First-principles data

According to PBEsol, tungsten molybdenum silicide (WMoSi<sub>4</sub>) in #12 has a volume of the conventional unit cell of 159.6 Å³ and a number of formula units Z of 2. According to PBEsol, RbBS<sub>3</sub> in #14 has a volume of the unit cell (Z = 4) of 459.2 Å³ and a volume per atom of 22.96 Å³. According to PBEsol, ordered Hf<sub>0.5</sub>Ti<sub>0.5</sub>O<sub>2</sub> in #166 has a unit cell volume (hexagonal axes) of 177.2 Å³, a number of atoms in the cell of 18 and a volume per atom of 9.846 Å³. At the r2SCAN level, Li<sub>2</sub>B<sub>5</sub>C<sub>2</sub>N<sub>3</sub> in #20 shows a unit cell volume of 433.9 Å³ and a number of atoms in the cell of 48. According to EAM (force field), the Co-Au-Ni compound CoAu<sub>3</sub>Ni<sub>3</sub> in #44 has a volume of the unit cell (14 atoms) of 191.5 Å³ and a volume per atom of 13.68 Å³. At the PBEsol+D3(BJ) level, InGa<sub>3</sub>SeS<sub>3</sub> in #156 shows a cell volume (8 atoms) of 176.1 Å³. At the HSE06 level, the Ba-Ag-Cu compound BaAgCu in #187 shows a unit-cell volume of 85.25 Å³ and a number of formula units Z of 1. At the r2SCAN+D3(BJ) level, ordered Sc<sub>0.5</sub>In<sub>0.5</sub>N in #156 shows a unit-cell volume of 59.12 Å³, a number of atoms in the cell of 4 and a volume per atom of 14.78 Å³.